{"compound": "Ag8Pd", "space_group": "I4/mmm", "method": "PBEsol", "unit cell volume (18 atoms) [Å³]": 294.6}
{"compound": "GaCuMgSr", "space_group": "R3m", "method": "r²SCAN", "unit cell volume (hexagonal axes) [Å³]": 292.6, "number of atoms in the cell": 12}
{"compound": "GeTaCSn", "space_group": "Pmm2", "method": "PBEsol", "unit cell volume (Z = 1) [Å³]": 76.90}
{"compound": "TiZrSn2O6", "space_group": "P4mm", "method": "LDA", "unit cell volume [Å³]": 129.5, "number of atoms in the cell": 10}
{"compound": "Ir3Si2", "space_group": "C2/m", "method": "PBEsol", "volume of the unit cell (Z = 2) [Å³]": 140.1}
{"compound": "NbLaS4", "space_group": "C2/c", "method": "PET-MAD-S 1.6 (machine-learned potential)", "unit-cell volume (Z = 4) [Å³]": 567.2}
{"compound": "PbSbTe3", "space_group": "R3m", "method": "r2SCAN+rVV10", "cell volume (hexagonal axes, Z = 3) [Å³]": 493.8, "volume per atom [Å³]": 32.92}
{"compound": "MoPtTe", "space_group": "P4/nmm", "method": "r2SCAN+rVV10", "conventional cell volume [Å³]": 116.8, "number of formula units Z": 2}
{"compound": "NaNCO", "space_group": "Cm", "method": "MACE-MPA-0 (machine-learned potential)", "cell volume V (8 atoms) [Å³]": 120.4, "volume per atom [Å³]": 15.05}
{"compound": "AcLaNa2O2N2H2", "space_group": "C2/m", "method": "PBE0", "unit cell volume (Z = 2) [Å³]": 299.4}
{"compound": "AgPd2Zn", "space_group": "Fm-3m", "method": "PET-OMat-S (machine-learned potential)", "unit cell volume (Z = 4) [Å³]": 248.7}
{"compound": "ordered W0.5Mo0.5S2", "space_group": "R3m", "method": "PBE+D3(BJ)", "conventional cell volume (hexagonal axes) [Å³]": 311.0, "number of atoms in the cell": 18}
{"compound": "Ta2ZrHfO8", "space_group": "Pm", "method": "r²SCAN", "volume of the unit cell [Å³]": 132.6, "number of formula units Z": 1, "volume per atom [Å³]": 11.05}
{"compound": "Zn4PbTe5", "space_group": "I-4m2", "method": "PET-OMat-S (machine-learned potential)", "unit cell volume [Å³]": 655.5, "number of atoms in the cell": 20}
{"compound": "CdZnS2", "space_group": "Pmn21", "method": "vdW-DF3-opt1", "cell volume V [Å³]": 175.8, "number of formula units Z": 2}
{"compound": "Ir4TaMg3", "space_group": "P4/mmm", "method": "BEEF-vdW", "unit cell volume (8 atoms) [Å³]": 123.9}